Calculated properties

- Cs2SiTe2S in C2/m: r²SCAN+rVV10 elastic constant (C11) 21.6 GPa, elastic constant (C12) -0.2 GPa, elastic constant (C13) 8.4 GPa, elastic constant (C22) 35.5 GPa, elastic constant (C23) 2.2 GPa, elastic constant (C33) 29.2 GPa
- Ta3Pd7Au2 in I4/mmm, neutral Au-on-Pd antisite (next to 2 Au, 6 Pd and 4 Ta), 24-atom cell, from the pure elements: r2SCAN defect formation energy 0.79 eV